DFT results

* cubic ScS(100) on a cubic Pd3Sn(100) substrate: r2SCAN+rVV10 ideal work of separation 2.31 J m-2, shortest interfacial contact distance 2.54 angstrom, contact potential across the interface -2.23 eV